Calculated properties

formula & space group & functional & unit-cell volume (12 atoms) [Å³] \\
\hline
Pd$_4$Ge$_4$Se$_3$S & P1 & PET-OMat-S (machine-learned potential) & 225.6 \\